Calculated properties

Calculations on RbPtTeO6 (P312, No. 149) with r²SCAN yield a magnetic moment per atom of 0.11 μ_B/atom.